1. CoPt3Si8 in Pm-3m: r²SCAN coefficient of linear expansion at room temperature averaged over the three principal axes 7.903 ppm/K, Grüneisen γ(300 K) 1.740, heat capacity at room temperature under constant pressure 264.6 J/(mol K), S_298.15 292.1 J/(mol K)